According to r²SCAN+rVV10, YSn2Se4 [Cmcm] has a bare Drude plasma energy of 2.44 eV, a lowest principal unscreened plasma frequency of 2.31 eV, a lowest plasmon frequency of 16.61 eV, a solar absorptivity of the opaque material of 62 %, a daylight transmittance of a 10 nm film of 30 % and a width of the photon-energy range with hyperbolic dispersion of 0.00 eV.
According to r²SCAN, Ir5LaSi2 [Immm] has a bare Drude plasma energy of 4.46 eV, a lowest principal unscreened plasma frequency of 4.12 eV, a lowest plasmon frequency of 15.95 eV, a Q_LSP (−ε′/ε″) at 633 nm of 0.10, a solar absorptivity of the opaque material of 40 % and a daylight transmittance of a 10 nm film of 23 %.
At the r²SCAN level, Ta4BS5 [C2/m] shows a bare Drude plasma energy of 2.52 eV, a lowest principal unscreened plasma frequency of 0.79 eV, a lowest plasmon frequency of 1.14 eV, a width of the transparent region above the plasmon frequency of 0.00 eV, a solar absorptivity of the opaque material of 57 % and a daylight transmittance of a 10 nm film of 26 %.
According to r²SCAN, Ga2Rh5Ca2Ge [P4/mbm] has a bare Drude plasma energy of 2.71 eV, a lowest principal unscreened plasma frequency of 2.65 eV, a lowest plasmon frequency of 12.28 eV, a solar absorptivity of the opaque material of 48 %, a daylight transmittance of a 10 nm film of 28 % and a width of the photon-energy range with hyperbolic dispersion of 0.00 eV.